compound, space group, case, theory, remark, result
LaAuSb, P63mc, -, MACE-MPA-0 (machine-learned potential), -, C44 28.22 GPa; ν_VRH 0.291; longitudinal acoustic velocity (polycrystalline average) 3.034 km s⁻¹; polycrystalline transverse sound velocity 1.647 km s⁻¹; ΘD (elastic) 180.8 K
triclinic AlGaOs2FeSi3, "P-1, triclinic", -, HSE06, -, calculated energy gap 0.99 eV
monoclinic Nb3Ta8, "C2/m, monoclinic", under an applied pressure of 4.5 GPa, vdW-DF3-opt2, -, average DOS within approximately ±0.4 eV of the Fermi level 1.344 states/eV per atom
tetragonal AlPt2Ti2Sb, "I-42d, tetragonal", -, HSE06, -, calculated minimum vertical gap between the valence and conduction bands 1.46 eV; calculated fundamental gap including spin–orbit effects 1.37 eV; calculated Eg^dir (with SOC) 1.37 eV
hexagonal Ti3Mg2O8, "P63mc, hexagonal", point defect Al_Ti, r²SCAN with HSE06 band edges, further charges may be stable, trap level Et − Ev (0/1-) 1.25 eV; trap depth Ec − Et (0/1-) 3.14 eV
covellite CuS, "P63/mmc, hexagonal", -, PBEsol, -, magnetic moment per atom 0.00 μ_B/atom
orthorhombic Ag2EuGeSe4, "I222, orthorhombic", -, r²SCAN+U, -, average europium spin moment with its induced spin polarisation included 6.99 μ_B
tetragonal Al2CuCr, "P4/mmm, tetragonal", "neutral point defect V_Cr, 32-atom supercell, referenced to the pure elements", MACE-MPA-0 (machine-learned potential), -, formation energy E_f 0.24 eV
trigonal Pt2MnO6, "P-31m, trigonal", -, r2SCAN, -, me* in the ab plane 1.5 m_e; electron effective mass along c 0.67 m_e
tetragonal AgAcOSe, "P4/nmm, tetragonal", -, r2SCAN, -, ΔEf -2.22 eV atom⁻¹
MnSeTe, P3m1, -, PBEsol, -, average DOS within approximately ±0.2 eV of the Fermi level 0.396 states/eV per atom; avg. Fermi velocity vF 4.856 10⁵ m/s; spin polarisation near the Fermi level 63.25 %; maximum local spin moment 3.646 μ_B
arsenopyrite-type RhP2, P21/c, at 600 K, r2SCAN, -, frequency ω at which the normalized cumulative κL reaches 50% 98 cm-1; frequency ω at which the normalized cumulative κL reaches 90% 191 cm-1
monoclinic NbAlO4, -, holes in the valence band, HSE06 with spin–orbit coupling, -, Seebeck coefficient α for a doping density of 1e+18/cm³ at 300 K 723 μV K⁻¹; Seebeck coefficient α for a doping density of 1e+19/cm³ at 300 K 525 μV K⁻¹; Seebeck coefficient α for a doping density of 1e+20/cm³ at 300 K 329 μV K⁻¹; Seebeck coefficient α for a doping density of 1e+21/cm³ at 300 K 149 μV K⁻¹
CuAl2(110) on an As2Se3(010) substrate, -, -, r²SCAN+rVV10, -, shortest interfacial contact distance 2.43 angstrom; interface dipole potential step ΔV -0.22 eV
monoclinic Sn3PdY3, "C2/m, monoclinic", Sn-119 Mossbauer data, r2SCAN, -, mean isomer shift δ with respect to CaSnO3 or SnO2 1.80 mm/s
HfSi2GeO8, Immm, -, HSE06, -, calculated direct band gap 4.497 eV